{"formula": "LaMn4Al8", "sg": "I4/mmm", "xc": "r2SCAN meta-GGA", "orientation-averaged linear expansion coefficient α(300 K) [×10⁻⁶ K⁻¹]": 14.9, "fully quasi-harmonic thermal expansion coefficient at room temperature [×10⁻⁶ K⁻¹]": 16.1, "electronic thermal expansion coefficient αel [×10⁻⁶ K⁻¹]": 0.4, "Grüneisen parameter γ at room temperature": 1.58, "isochoric temperature derivative of pressure at room temperature [MPa/K]": 3.7, "zero-point lattice expansion ΔV/V [% of volume]": 0.77}
{"formula": "TaAs", "sg": "I41md", "xc": "r2SCAN meta-GGA", "orientation-averaged linear expansion coefficient α(300 K) [×10⁻⁶ K⁻¹]": 6.0, "average linear thermal expansion coefficient between 300 and 1000 K [×10⁻⁶ K⁻¹]": 6.4, "fully quasi-harmonic thermal expansion coefficient at room temperature [×10⁻⁶ K⁻¹]": 6.2, "Grüneisen parameter γ at room temperature": 1.50, "isochoric temperature derivative of pressure at room temperature [MPa/K]": 3.3, "zero-point lattice expansion ΔV/V [% of volume]": 0.27}